DFT-r2SCAN run on Co14 Cr3 Pr2 (R-3m, No. 166) finished: cell volume V (hexagonal axes) = 769.5 Å³, number of formula units Z = 3
rVV10 run on C10H10F6ClN2P (C2/m, No. 12) finished: unit cell volume (Z = 2) = 685.1 Å³
DFT-r2SCAN run on Ge1 Ni1 (P4/nmm, No. 129) finished: cell volume (Z = 2) = 51.84 Å³
MACE-MPA-0 (machine-learned potential) run on MnP-type NiSi finished: unit-cell volume = 96.62 Å³, number of formula units Z = 4
DFT-r2SCAN run on zincblende AgBr finished: unit cell volume (8 atoms) = 243.1 Å³, volume per atom = 30.39 Å³
DFT-PBEsol run on Cd2AuZn3 (R-3m) finished: unit cell volume (hexagonal axes, Z = 3) = 302.0 Å³
r2SCAN+rVV10 run on Cd9 In1 Sb2 (P-3m1, No. 164) finished: conventional cell volume (Z = 1) = 281.3 Å³
DFT-HSE06 run on rocksalt LiH finished: volume of the conventional unit cell = 63.44 Å³, number of atoms in the cell = 8
DFT-r2SCAN run on Co1 Li7 N4 (P4_2/nmc, No. 137) finished: unit cell volume = 211.7 Å³, number of formula units Z = 2
r2SCAN+U+rVV10 run on Cr1 F6 In1 (C2/m, No. 12) finished: volume of the conventional unit cell = 200.5 Å³, number of formula units Z = 2
PBEsol+D3(BJ) run on monteponite (CdO) finished: volume of the unit cell (8 atoms) = 101.7 Å³, volume per atom = 12.72 Å³
DFT-PBE run on Pb2SnTiO6 (P4mm) finished: unit cell volume = 138.4 Å³, number of formula units Z = 1, volume per atom = 13.84 Å³